## lithium hexafluoroniobate (C2/m)
r2SCAN meta-GGA results
net moment: 0.00 μB per formula unit